Formula & Symmetry & Functional & Result \\
\hline
AuCuGa$_2$O$_4$ & #187 & PBEsol+U & calculated bandgap 0.16 eV \\
Li$_2$CaThTe$_4$ & #10 & r2SCAN+rVV10 & avg. Bader charge (Li) 0.91 e; avg. Bader charge (Ca) 1.46 e; avg. Bader charge (Th) 2.06 e; avg. Bader charge (Te) -1.33 e \\
Ba$_2$AuZn$_4$Ga$_3$ & #115 & r²SCAN & PDOS(E$_F$) of barium 5d orbitals per eV per atom of Ba 0.58; PDOS(E$_F$) of gold 5d orbitals per eV per atom of Au 0.064; PDOS(E$_F$) of zinc 3d orbitals per eV per atom of Zn 0.012; PDOS(E$_F$) of gallium 4s orbitals per eV per atom of Ga 0.037; PDOS(E$_F$) of gallium 4p orbitals per eV per atom of Ga 0.61 \\
Mg$_3$RhAg$_2$ & #123 & r²SCAN & bulk modulus 84 GPa \\